Task: estimate the r2SCAN result for BaTiV2O8 (barium titanium vanadium oxide) [P-3m1].
Answer: in-plane electron effective mass m*_ab 1.1 m_0 and m_e*[001] 3.7 m_0

Task: estimate the r2SCAN result for SrInF5 (strontium indium fluoride) [C2/c] (remark: without LO-TO splitting).
Answer: ω_max(Γ) 559 1/cm

Q: What does r2SCAN give for YPu2F8 (yttrium plutonium fluoride) [C2/m]?
A: The E_f is -4.07 eV per atom.

Task: estimate the HSE06+SOC result for electrons in Ca2MgAsP [Cmc21].
Answer: Seebeck coefficient at 900 K and a carrier concentration of 1e+18 cm⁻³ -575 μV K⁻¹, Seebeck coefficient at 900 K and a carrier concentration of 1e+19 cm⁻³ -379 μV K⁻¹, Seebeck coefficient at 900 K and a carrier concentration of 1e+20 cm⁻³ -201 μV K⁻¹ and Seebeck coefficient at 900 K and a carrier concentration of 1e+21 cm⁻³ -96 μV K⁻¹

Task: estimate the HSE06+SOC result for holes in the valence band of half-Heusler YPdBi.
Answer: Seebeck coefficient at 600 K and a carrier concentration of 1e+18 cm⁻³ 7 μV K⁻¹, Seebeck coefficient at 600 K and a carrier concentration of 1e+19 cm⁻³ 61 μV K⁻¹ and Seebeck coefficient at 600 K and a carrier concentration of 1e+20 cm⁻³ 96 μV K⁻¹

Task: estimate the r²SCAN+rVV10 result for AgCo2InTe6 (silver cobalt indium telluride) [P21].
Answer: density 7.50 g/cc, energy relative to the most stable decomposition products 119 meV atom⁻¹, cohesive energy E_c 3.21 eV per atom and density of states at the Fermi level 0.27 per eV per atom

Task: estimate the r2SCAN result for V3AlH3 (vanadium aluminum hydride) [Pm-3n].
Answer: mean Bader basin volume V_Bader of V 11.2 Å^3, mean Bader basin volume V_Bader of Al 14.3 Å^3 and mean Bader basin volume V_Bader of H 4.7 Å^3

Task: estimate the r²SCAN+rVV10 result for Cs3Cd2VS6 [C2/c].
Answer: bulk modulus B 17 GPa

Task: estimate the r²SCAN+rVV10 result for NaCuTeSe3 [P21/m].
Answer: atomic volume 23.8 A^3/atom

Q: What does rVV10 give for InGa7Se6S2 [P3m1] (+2% uniaxial strain along [11-20], other dimensions held)?
A: The energy relative to the unstrained structure is 2.572 meV atom⁻¹ and the tension-positive uniaxial stress is 1.587 GPa.

Task: estimate the r²SCAN+rVV10 with independent particles and HSE06's gap, at long wavelengths result for DyHS [P4/nmm].
Answer: Δn(ω→0) in the IPA 0.055 and independent-particle refractive index in the long-wavelength limit 2.67

Q: What does r2SCAN give for the V-Co-Ir-Al compound VCoIrAl [F-43m]?
A: The shortest Co–Al bond length is 2.56 Å, the shortest V–Co bond length is 2.56 Å and the shortest V–Ir bond length is 2.56 Å.

Task: estimate the r²SCAN+D3(BJ) result for InSnS3 (indium tin sulfide) [P-31m].
Answer: theoretical minimum direct band gap 1.413 eV

Task: estimate the r²SCAN+U result for NaVSi2O6 [C2/c] (at 600 K).
Answer: cutoff frequency for 50% of the phonon heat transport 88 1/cm and cutoff frequency for 90% of the phonon heat transport 397 1/cm

Q: What does r2SCAN give for the Y-Au-In compound Y2Au4In3 [P-3m1]?
A: The electronic DOS at the Fermi energy is 0.37 per eV per atom.

Q: What does r²SCAN+rVV10 give for Mn(O2)F4 [P-1]?
A: The bulk modulus B is 24 GPa.